Computed values

When rhombohedral AgAu<sub>4</sub>ZnAl<sub>2</sub> (R-3m, rhombohedral) is calculated with DFT (r2SCAN), the ΔE<sub>f</sub> is -0.24 eV/atom.

When rhombohedral Li<sub>3</sub>AgAl<sub>4</sub>O<sub>8</sub> (R-3m, rhombohedral) is calculated with r2SCAN+D4, the ΔE<sub>f</sub> is -2.60 eV/atom.

We ran DFT (r2SCAN) on hexagonal ZrCu<sub>2</sub>Zn (P6<sub>3</sub>/mmc, hexagonal) and found that its ΔE<sub>f</sub> is -0.24 eV/atom.

We ran hybrid DFT (HSE06) on delafossite AuAlO<sub>2</sub> (R-3m, rhombohedral) and found that its ΔE<sub>f</sub> is -1.93 eV/atom.

When tetragonal CsTl<sub>4</sub>InAl<sub>4</sub>Ge<sub>5</sub>O<sub>20</sub> (P-4, tetragonal) is calculated with hybrid DFT (HSE06), the ΔE<sub>f</sub> is -1.98 eV/atom.

When monoclinic Ba<sub>2</sub>Cu(PO<sub>4</sub>)<sub>2</sub> (C2/m, monoclinic) is calculated with DFT (r2SCAN), the ΔE<sub>f</sub> is -2.68 eV/atom.

We ran PET-OMat-S (machine-learned potential) on orthorhombic PbSnS<sub>2</sub> (Pmc2<sub>1</sub>, orthorhombic) (remark: doubtful: it includes the strain energy of another functional's geometry) and found that its ΔE<sub>f</sub> is -0.49 eV/atom.

When rhombohedral K<sub>17</sub>Be<sub>4</sub>As<sub>8</sub> (R-3m, rhombohedral) (nonmagnetic calculation) is calculated with HSE06+D3, the ΔE<sub>f</sub> is -0.44 eV/atom.

We ran DFT-LDA on tetragonal Pt<sub>3</sub>Ag (P4/mmm, tetragonal) and found that its ΔE<sub>f</sub> is 0.04 eV/atom.

When trigonal Ta<sub>2</sub>W<sub>3</sub>C<sub>2</sub>N<sub>3</sub> (P3m1, trigonal) is calculated with LAK (remark: doubtful: it includes the strain energy of another functional's geometry), the ΔE<sub>f</sub> is -0.52 eV/atom.

When monoclinic Sc<sub>2</sub>Zn<sub>3</sub>Al<sub>3</sub> (Pm, monoclinic) is calculated with DFT (r2SCAN), the ΔE<sub>f</sub> is -0.37 eV/atom.

When Zr2MoGe2 (P4/mbm) is calculated with DFT (PBEsol), the ΔE<sub>f</sub> is -0.76 eV/atom.

We ran r2SCAN+rVV10 on monoclinic Sn<sub>5</sub>Pb<sub>3</sub>Se<sub>8</sub> (Cm, monoclinic) (remark: doubtful: it includes the strain energy of another functional's geometry) and found that its ΔE<sub>f</sub> is -0.54 eV/atom.

When CdZn5S4Se2 (P3m1) is calculated with DFT (PBEsol), the ΔE<sub>f</sub> is -0.73 eV/atom.

We ran DFT (r2SCAN) on SrAu5Sn2 (Immm) and found that its ΔE<sub>f</sub> is -0.37 eV/atom.

When tetragonal Y<sub>2</sub>FeAuC (P4/mmm, tetragonal) is calculated with DFT (r2SCAN), the ΔE<sub>f</sub> is -0.57 eV/atom.

When monoclinic Ca<sub>8</sub>RhAu<sub>2</sub> (C2/m, monoclinic) is calculated with DFT (r2SCAN), the ΔE<sub>f</sub> is -0.42 eV/atom.

We ran DFT (r2SCAN) on tetragonal La<sub>2</sub>Ir<sub>3</sub>AgSn<sub>4</sub> (P-4m2, tetragonal) and found that its ΔE<sub>f</sub> is -0.61 eV/atom.

We ran r2SCAN+rVV10 on tetragonal Li<sub>4</sub>Ag<sub>2</sub>BiSb (P-4m2, tetragonal) and found that its ΔE<sub>f</sub> is -0.43 eV/atom.

We ran MACE-MPA-0 (machine-learned potential) on B2 LuZn and found that its ΔE<sub>f</sub> is -0.36 eV/atom.

When rhombohedral Cu<sub>2</sub>NiSn<sub>3</sub>S<sub>8</sub> (R-3m, rhombohedral) is calculated with DFT (r2SCAN), the ΔE<sub>f</sub> is -0.50 eV/atom.

We ran r2SCAN+rVV10 on tetragonal BaPbCl<sub>2</sub>F<sub>2</sub> (P4mm, tetragonal) and found that its ΔE<sub>f</sub> is -2.89 eV/atom.

When Au2InSnSb2 (R3m) is calculated with hybrid DFT (HSE06), the ΔE<sub>f</sub> is -0.04 eV/atom.

When Al2Te2S (Cc) is calculated with r2SCAN+rVV10, the ΔE<sub>f</sub> is -0.73 eV/atom.